DFT results

SrSnS2 (space group Pmn21) by WC -> unit cell volume 205.4 Å³, number of formula units Z 2
YCu₂O₄ (space group I4₁/a) by r²SCAN -> unit cell volume (Z = 4) 303.8 Å³, volume per atom 10.85 Å³
Ta₂Ru (space group Fmmm) by HISS -> unit cell volume 195.5 Å³, number of formula units Z 4
alpha-Ti₃AlC₂ by r2SCAN+rVV10 -> unit cell volume (12 atoms) 151.2 Å³